Calculated properties

P2/c ScTaO4(110) on Fd-3m Y2Ti2O7(110) by r²SCAN+rVV10 -> work of interfacial separation 1.28 J/m², minimum distance across the interface d$_{min}$ 1.91 angstrom, dipole-induced potential shift at the interface 1.30 eV